DFT results

r2SCAN gives Ti3GaO (Cmcm) a r2SCAN Fermi-surface spread of the superconducting gap Δ_k, including any spin-orbit correction of 63 %, a clean-limit λ_L (r2SCAN, SOC-corrected where applicable) of 75 nm, a ξ_clean (r²SCAN, incl. spin-orbit coupling correction, if any) of 99 nm, an electron–phonon coupling constant times mean square phonon energy (r2SCAN, including any spin–orbit correction) of 459 meV², a r2SCAN logarithmically averaged phonon energy ħω_log, with the spin-orbit coupling correction if any of 22.9 meV and a superconducting thermodynamic critical field B_c at T = 0 K of 35 mT.